| formula | space group | functional | formation energy per atom [eV atom⁻¹] |
|---|---|---|---|
| CeCd | P4/mmm | DFT-r2SCAN | -0.3 |